First-principles data

* trigonal Hg2Cd4SeTe5 (No. 156): r2SCANh theoretical VBM–CBM gap 0.81 eV
* AlSiP (R3m): vdW-DF-cx theoretical VBM–CBM gap 1.08 eV
* tetragonal TmOBr (No. 129): hybrid DFT (HSE06) (remark: 4f levels left out) theoretical VBM–CBM gap 5.65 eV
* 3R-NbSe2 (No. 160), -1% biaxial strain in the (0001) plane: HSE12s theoretical VBM–CBM gap 0.00 eV; vs lab value: unstrained NbSe2 (2H, P63/mmc): band gap 0 eV (a metal, no gap)
* CsPb2NpO6 (R3): DFT (r2SCAN) theoretical VBM–CBM gap 0.92 eV
* tetragonal ScTiO (No. 129): LDA+U theoretical VBM–CBM gap 0.00 eV
* tetragonal Ac4Al3CrO12 (No. 123): hybrid DFT (HSE06) theoretical VBM–CBM gap 4.97 eV
* InGaP2 (R3m): optB88-vdW theoretical VBM–CBM gap 0.46 eV; vs lab value: Ga0.5In0.5P (alloy, F-43m): band gap 1.98 eV
* rhombohedral FeSnF6·6H2O (No. 148): r2SCAN+U+rVV10 theoretical VBM–CBM gap 1.90 eV
* tetragonal K2SrF4 (No. 122): hybrid DFT (HSE06) theoretical VBM–CBM gap 8.85 eV
* rhombohedral Sn3Si3C8 (No. 160): hybrid DFT (HSE06) theoretical VBM–CBM gap 0.00 eV
* tetragonal CaRhCoP2 (No. 119), +4.5% shear strain between [110] and [001]: PBEsol+SOC theoretical VBM–CBM gap 0.00 eV
* KBaSiO3(OH) (P21): hybrid DFT (HSE06) theoretical VBM–CBM gap 5.69 eV
* orthorhombic CaLaAgSe3 (No. 63): hybrid DFT (HSE06) theoretical VBM–CBM gap 2.17 eV
* C-type Yb2O3: DFT (r2SCAN) theoretical VBM–CBM gap 0.61 eV; vs lab value: band gap 4.8 eV
* AsP3 (Pm): hybrid DFT (HSE06) theoretical VBM–CBM gap 0.00 eV